Simulation summary

rhombohedral AlZn2Au4Cu (space group No. 166); DFT (r2SCAN); number of 3d electrons per copper atom in filled states 9.8; band center ε_3d − EF of occupied Cu states -2.62 eV; number of 5d electrons per gold atom in filled states 9.7; band center ε_5d − EF of occupied Au states -5.35 eV; number of 3d electrons per zinc atom in filled states 10; band center ε_3d − EF of occupied Zn states -7.98 eV
tetragonal Ga5In (space group No. 123); DFT (r2SCAN); number of 4p electrons per gallium atom in filled states 1.8; band center ε_4p − EF of occupied Ga states -4.31 eV
monoclinic In3Au2Ba2 (space group No. 12); DFT (r2SCAN); number of 5p electrons per indium atom in filled states 2.5; band center ε_5p − EF of occupied In states -2.58 eV
monoclinic GaAu2Cu6 (space group No. 12); DFT (r2SCAN); number of 4p electrons per gallium atom in filled states 2.7; band center ε_4p − EF of occupied Ga states -4.12 eV
monoclinic InTi3N (space group No. 12); DFT (r2SCAN); number of 2p electrons per nitrogen atom in filled states 4.1; band center ε_2p − EF of occupied N states -5.44 eV
tetragonal PtCr2VN (space group No. 123); DFT (r2SCAN); number of 3d electrons per vanadium atom in filled states 3.7; band center ε_3d − EF of occupied V states -2.34 eV; number of 3d electrons per chromium atom in filled states 4.8; band center ε_3d − EF of occupied Cr states -2.49 eV; number of 5d electrons per platinum atom in filled states 8.9; band center ε_5d − EF of occupied Pt states -3.89 eV
monoclinic C10H12FNO3 (space group No. 4); r2SCAN+rVV10; number of 2p electrons per nitrogen atom in filled states 3.9; centroid of the occupied N 2p PDOS (E_VBM = 0) -7.12 eV; number of 2p electrons per fluorine atom in filled states 5.3; centroid of the occupied F 2p PDOS (E_VBM = 0) -5.24 eV
orthorhombic InZn2Zr6 (space group No. 71); DFT (r2SCAN); number of 4d electrons per zirconium atom in filled states 3.2; band center ε_4d − EF of occupied Zr states -1.30 eV; number of 3d electrons per zinc atom in filled states 9.9; band center ε_3d − EF of occupied Zn states -7.14 eV; number of 5s electrons per indium atom in filled states 1.2; band center ε_5s − EF of occupied In states -6.01 eV
tetragonal Pd2YCa (space group No. 123); DFT (r2SCAN); number of 4d electrons per yttrium atom in filled states 2.0; band center ε_4d − EF of occupied Y states -2.52 eV; number of 4d electrons per palladium atom in filled states 9.5; band center ε_4d − EF of occupied Pd states -3.19 eV
monoclinic Sn2GaBa2 (space group No. 12); DFT (r2SCAN); number of 5p electrons per barium atom in filled states 6.0; band center ε_5p − EF of occupied Ba states -14.14 eV; number of 4s electrons per gallium atom in filled states 1.3; band center ε_4s − EF of occupied Ga states -6.44 eV; number of 4p electrons per gallium atom in filled states 2.4; band center ε_4p − EF of occupied Ga states -3.06 eV
monoclinic C9H8AgN5O3S2 (space group No. 4); r2SCAN+rVV10; number of 4d electrons per silver atom in filled states 9.9; centroid of the occupied Ag 4d PDOS (E_VBM = 0) -1.84 eV; number of 2p electrons per carbon atom in filled states 2.5; centroid of the occupied C 2p PDOS (E_VBM = 0) -5.58 eV; number of 2p electrons per oxygen atom in filled states 4.5; centroid of the occupied O 2p PDOS (E_VBM = 0) -3.30 eV
C8H9N3 (space group P21/c); r2SCAN+rVV10; number of 2p electrons per carbon atom in filled states 2.8; centroid of the occupied C 2p PDOS (E_VBM = 0) -5.69 eV; number of 1s electrons per hydrogen atom in filled states 0.6; centroid of the occupied H 1s PDOS (E_VBM = 0) -6.66 eV; number of 2p electrons per nitrogen atom in filled states 3.6; centroid of the occupied N 2p PDOS (E_VBM = 0) -5.19 eV
tetragonal CdTl2SiS4 (space group No. 121); r2SCAN+rVV10; number of 3p electrons per sulfur atom in filled states 4.7; centroid of the occupied S 3p PDOS (E_VBM = 0) -2.36 eV
tetragonal CuPdTi4 (space group No. 123); DFT (r2SCAN); number of 3d electrons per titanium atom in filled states 2.9; band center ε_3d − EF of occupied Ti states -1.37 eV; number of 4d electrons per palladium atom in filled states 9.3; band center ε_4d − EF of occupied Pd states -3.71 eV; number of 3d electrons per copper atom in filled states 9.7; band center ε_3d − EF of occupied Cu states -3.48 eV
tetragonal Al3TiHf12 (space group No. 123); DFT (r2SCAN); number of 5d electrons per hafnium atom in filled states 3.1; band center ε_5d − EF of occupied Hf states -1.68 eV; number of 3d electrons per titanium atom in filled states 2.7; band center ε_3d − EF of occupied Ti states -1.25 eV; number of 3p electrons per aluminum atom in filled states 2.4; band center ε_3p − EF of occupied Al states -2.63 eV
K2Cu2HgBr6 (space group C2/m); r2SCAN+rVV10; number of 3p electrons per potassium atom in filled states 6.0; centroid of the occupied K 3p PDOS (E_VBM = 0) -13.62 eV; number of 3d electrons per copper atom in filled states 9.8; centroid of the occupied Cu 3d PDOS (E_VBM = 0) -1.25 eV; number of 5d electrons per mercury atom in filled states 10; centroid of the occupied Hg 5d PDOS (E_VBM = 0) -6.85 eV